- LiCa3SnSb (Pmc21), gap: G0W0, wavelength: 1064, thickness: 500: r2SCAN with independent particles and G0W0's gap, where absorption reaches 1 per μm (remark: by direct transitions alone, 0.05 eV above the indirect gap) photon energy at which the absorption coefficient reaches 1 μm⁻¹ 1.01 eV
- Li2Cd3SiAs4 (I-42m): r2SCAN with independent particles and r2SCAN's gap, where absorption reaches 1 per μm photon energy at which the absorption coefficient reaches 1 μm⁻¹ 0.88 eV
- ZrNCl (zirconium chloronitride) (R-3m): r2SCAN+D4 with independent particles and r2SCAN+D4's gap, where absorption reaches 1 per μm (remark: by direct transitions alone, 1.03 eV above the indirect gap) photon energy at which the absorption coefficient reaches 1 μm⁻¹ 3.11 eV
- KNbSe2 (P63/mmc): r2SCAN+rVV10 with independent particles and r2SCAN+rVV10's gap, where absorption reaches 1 per μm (remark: by direct transitions alone, 0.37 eV above the indirect gap) photon energy at which the absorption coefficient reaches 1 μm⁻¹ 1.24 eV
- CsSbO2 (C2/c): an independent-particle absorption spectrum (r2SCAN, shifted to HSE06's gap) (remark: by direct transitions alone, 0.05 eV above the indirect gap) photon energy at which the absorption coefficient reaches 1 μm⁻¹ 3.47 eV
- LiBO2 (lithium metaborate) (Pna21), gap: HSE06, wavelength: 589, thickness: 500: r2SCAN with independent particles and HSE06's gap, where absorption reaches 1 per μm (remark: by direct transitions alone, 0.47 eV above the indirect gap) photon energy at which the absorption coefficient reaches 1 μm⁻¹ 10.51 eV
- B2S3 (P1): r2SCAN with independent particles and HSE06's gap, where absorption reaches 1 per μm photon energy at which the absorption coefficient reaches 1 μm⁻¹ 3.36 eV
- cadmium tin diphosphide chalcopyrite: r2SCAN+rVV10 with independent particles and r2SCAN+rVV10's gap, where absorption reaches 1 per μm photon energy at which the absorption coefficient reaches 1 μm⁻¹ 0.97 eV
- LiYP2Se6 (R3), gap: HSE06, wavelength: 589, thickness: 500: r2SCAN+D4 with independent particles and HSE06's gap, where absorption reaches 1 per μm (remark: by direct transitions alone, 0.11 eV above the indirect gap) photon energy at which the absorption coefficient reaches 1 μm⁻¹ 2.75 eV
- SiBCP (R3m): r2SCAN with independent particles and HSE06's gap, where absorption reaches 1 per μm (remark: by direct transitions alone, 1.46 eV above the indirect gap) photon energy at which the absorption coefficient reaches 1 μm⁻¹ 3.07 eV